1. LaAlTe2 (Pm), conduction electrons: HSE06 + spin-orbit coupling Seebeck coefficient at 300 K (doping 1e+18 per cm³) -438 μV/K, Seebeck coefficient at 300 K (doping 1e+19 per cm³) -244 μV/K, Seebeck coefficient at 300 K (doping 1e+20 per cm³) -88 μV/K, Seebeck coefficient at 300 K (doping 1e+21 per cm³) -42 μV/K
2. LaCuF6 (R-3): r2SCAN distance to the next valence band of its spin 0.00 eV
3. TiTa2CrN4 (R3m): PBEsol magnetic moment 0.23 μB per atom
4. KOH (P2_1/c): GW (G₀W₀@r2SCAN) calculated least direct gap 7.20 eV, quasiparticle weight at valence top 0.79, quasiparticle weight at conduction bottom 0.87